crystal	space group	functional	remark	result
Au-Cu-Sn compound Au4CuSn3	Pmm2	HSE06	without LO-TO splitting	top optical phonon 178 cm-1
Sr8PdN4	R-3m	r2SCAN	-	product of λ and the phonons' mean square energy in r2SCAN, with any correction for spin-orbit coupling 65 meV²; logarithmic mean energy of the phonons that couple in r2SCAN, with any correction for spin-orbit coupling 11.1 meV